Simulation summary

MgHg2S3 in Imm2 was studied in r2SCAN + spin-orbit coupling (remark: The undoped crystal's own electrons and holes change the coefficient by 10 μV/K or more up to 10¹⁸ per cm³ at 900 K, and the second set's often at heavier doping and lower temperature too. Those values hang on the gap, and on giving electrons and holes the same relaxation time. r2SCAN usually makes a gap too narrow. HSE06 gives these bands a gap of 1.53 eV), where its undoped Seebeck coefficient (600 K) equals -552 μV/K and its undoped Seebeck coefficient (900 K) equals -360 μV/K.
Within r2SCAN + spin-orbit coupling, In3AlP4 in P-43m is found to have a undoped Seebeck coefficient (900 K) of -440 μV/K.
Within r2SCAN + spin-orbit coupling, Bi2ZnCa2 in Cmc21 (remark: The undoped crystal's own electrons and holes change the coefficient by 10 μV/K or more up to 10¹⁹ per cm³ at 300 K, up to 10²⁰ at 600 K and up to 10²⁰ at 900 K, and the second set's often at heavier doping and lower temperature too. Those values, of which some even have their sign reversed, hang on the overlap, and on giving electrons and holes the same relaxation time. r2SCAN can close a real gap. HSE06 gives these bands no gap) is found to have a undoped Seebeck coefficient (c, 300 K) of 24 μV/K, a undoped Seebeck coefficient (c, 600 K) of 38 μV/K and a undoped Seebeck coefficient (c, 900 K) of 47 μV/K.
Within r2SCAN + spin-orbit coupling, Sc2SiS in R-3m (remark: The undoped crystal's own electrons and holes change the coefficient by 10 μV/K or more up to 10²¹ per cm³ at 300 K, up to 10²¹ at 600 K and up to 10²¹ at 900 K, and the second set's often at heavier doping and lower temperature too. Those values, of which some even have their sign reversed, hang on the overlap, and on giving electrons and holes the same relaxation time. r2SCAN can close a real gap. HSE06 gives these bands no gap) is found to have a undoped Seebeck coefficient (a, 300 K) of -2 μV/K, a undoped Seebeck coefficient (a, 600 K) of -6 μV/K, a undoped Seebeck coefficient (a, 900 K) of -8 μV/K, a undoped Seebeck coefficient (c, 300 K) of -15 μV/K, a undoped Seebeck coefficient (c, 600 K) of -30 μV/K and a undoped Seebeck coefficient (c, 900 K) of -44 μV/K.
Pd2BiLiO4 in P4/nmm was studied in HSE06 + spin-orbit coupling, where its undoped Seebeck coefficient (900 K) equals -356 μV/K.
Within HSE06 + spin-orbit coupling, IrLaGe3 in I4mm is found to have a undoped Seebeck coefficient (300 K) of 1 μV/K, a undoped Seebeck coefficient (600 K) of 2 μV/K and a undoped Seebeck coefficient (900 K) of 2 μV/K.
ZrTe3 in P21/m was studied in r2SCAN + spin-orbit coupling (remark: The undoped crystal's own electrons and holes change the coefficient by 10 μV/K or more up to 10²¹ per cm³ at 300 K, up to 10²¹ at 600 K and up to 10²¹ at 900 K, and the second set's often at heavier doping and lower temperature too. Those values, of which some even have their sign reversed, hang on the overlap, and on giving electrons and holes the same relaxation time. r2SCAN can close a real gap. HSE06 gives these bands no gap), where its undoped Seebeck coefficient (best conducting, 300 K) equals -24 μV/K, its undoped Seebeck coefficient (best conducting, 600 K) equals -46 μV/K, its undoped Seebeck coefficient (best conducting, 900 K) equals -62 μV/K, its undoped Seebeck coefficient (second, 300 K) equals 9 μV/K, its undoped Seebeck coefficient (second, 600 K) equals 24 μV/K and its undoped Seebeck coefficient (second, 900 K) equals 41 μV/K.
Sr6SbP3 in P21/m was studied in r2SCAN + spin-orbit coupling (remark: The undoped crystal's own electrons and holes change the coefficient by 10 μV/K or more up to 10¹⁸ per cm³ at 900 K, and the second set's often at heavier doping and lower temperature too. Those values hang on the gap, and on giving electrons and holes the same relaxation time. r2SCAN usually makes a gap too narrow. HSE06 gives these bands a gap of 1.28 eV), where its undoped Seebeck coefficient (600 K) equals 346 μV/K and its undoped Seebeck coefficient (900 K) equals 308 μV/K.
Within HSE06 + spin-orbit coupling, Al2SrH2 in P-3m1 is found to have a undoped Seebeck coefficient (a, 300 K) of -11 μV/K, a undoped Seebeck coefficient (a, 600 K) of -10 μV/K, a undoped Seebeck coefficient (a, 900 K) of -8 μV/K, a undoped Seebeck coefficient (c, 300 K) of -70 μV/K, a undoped Seebeck coefficient (c, 600 K) of -103 μV/K and a undoped Seebeck coefficient (c, 900 K) of -121 μV/K.
Within r2SCAN + spin-orbit coupling, Mg2SrAs2 in P-3m1 is found to have a undoped Seebeck coefficient (900 K) of -354 μV/K.
Sb2AsS2 in C2/m was studied in HSE06 + spin-orbit coupling, where its undoped Seebeck coefficient (third, 300 K) equals 146 μV/K, its undoped Seebeck coefficient (third, 600 K) equals 102 μV/K and its undoped Seebeck coefficient (third, 900 K) equals 92 μV/K.
AuTe2I in Pmma was studied in r2SCAN + spin-orbit coupling (remark: The undoped crystal's own electrons and holes change the coefficient by 10 μV/K or more up to 10²⁰ per cm³ at 300 K, up to 10²⁰ at 600 K and up to 10²⁰ at 900 K, and the second set's often at heavier doping and lower temperature too. Those values hang on the overlap, and on giving electrons and holes the same relaxation time. r2SCAN can close a real gap. HSE06 gives these bands no gap), where its undoped Seebeck coefficient (c, 300 K) equals -52 μV/K, its undoped Seebeck coefficient (c, 600 K) equals -75 μV/K and its undoped Seebeck coefficient (c, 900 K) equals -83 μV/K.
Ga5AgSe4S4 in P-42m was studied in r2SCAN + spin-orbit coupling (remark: The undoped crystal's own electrons and holes change the coefficient by 10 μV/K or more up to 10¹⁸ per cm³ at 900 K, and the second set's often at heavier doping and lower temperature too. Those values hang on the gap, and on giving electrons and holes the same relaxation time. r2SCAN usually makes a gap too narrow. HSE06 gives these bands a gap of 1.49 eV), where its undoped Seebeck coefficient (a, 600 K) equals -307 μV/K, its undoped Seebeck coefficient (a, 900 K) equals -190 μV/K, its undoped Seebeck coefficient (c, 600 K) equals -833 μV/K and its undoped Seebeck coefficient (c, 900 K) equals -601 μV/K.
Within r2SCAN + spin-orbit coupling, Ti2FePtSb2 in I-42d (remark: The undoped crystal's own electrons and holes change the coefficient by 10 μV/K or more up to 10¹⁹ per cm³ at 900 K, and the second set's often at heavier doping and lower temperature too. Those values hang on the gap, and on giving electrons and holes the same relaxation time. HSE06 gives these bands a gap of 1.55 eV) is found to have a undoped Seebeck coefficient (a, 600 K) of -112 μV/K, a undoped Seebeck coefficient (a, 900 K) of 43 μV/K, a undoped Seebeck coefficient (c, 600 K) of -500 μV/K and a undoped Seebeck coefficient (c, 900 K) of -242 μV/K.
Within HSE06 + spin-orbit coupling, HgAg2SiTe3Se in Cm is found to have a undoped Seebeck coefficient (best conducting, 600 K) of -248 μV/K, a undoped Seebeck coefficient (best conducting, 900 K) of -250 μV/K, a undoped Seebeck coefficient (second, 600 K) of -284 μV/K, a undoped Seebeck coefficient (second, 900 K) of -271 μV/K, a undoped Seebeck coefficient (third, 600 K) of -496 μV/K and a undoped Seebeck coefficient (third, 900 K) of -243 μV/K.
Within HSE06 + spin-orbit coupling, InTlS2 in R-3m is found to have a undoped Seebeck coefficient (a, 600 K) of -719 μV/K, a undoped Seebeck coefficient (a, 900 K) of -469 μV/K, a undoped Seebeck coefficient (c, 600 K) of 177 μV/K and a undoped Seebeck coefficient (c, 900 K) of 101 μV/K.